Calculated properties

According to PBEsol, harmonic, cubic PbBr2 (Fm-3m) has a ratio of the lowest phonon gap's upper edge to its lower (1 if there is no gap) by PBEsol of 1, a zero-point energy by PBEsol of 13.6 meV per atom, a vibrational entropy at 298 K by PBEsol of 162.0 J/(mol K) and a harmonic heat capacity at 298 K by PBEsol of 73.8 J/(mol K). When PbBr2 (C23, Pnma) is measured, the standard entropy is 161.4 J/(mol K) (298 K). When PbBr2 (Pnma) is measured, the heat capacity is 80.1 J/(mol K) (298 K). At the PBEsol, quasi-harmonic to first order, at constant pressure, with the electrons' part, if any level, trigonal Li4Ti11B6O12 (P321) shows a heat capacity at constant pressure at 300 K by PBEsol of 591 J/(mol K).